## cubic double perovskite Sr2AlTaO6
DFT (LDA) results
volume of the conventional unit cell (40 atoms): 457.1 Å³
volume per atom: 11.43 Å³

## orthorhombic Cd2HgSe3 [Imm2]
DFT-r2SCAN results
unit-cell volume (12 atoms): 348.9 Å³